Simulation summary

With r2SCAN+U, we obtain for Mg2MnNb2O8 in C2/c (at 300 K) a lattice thermal conductivity (a) of 4.1 W/(m K), a lattice thermal conductivity (b) of 4.3 W/(m K) and a lattice thermal conductivity (c) of 6.1 W/(m K).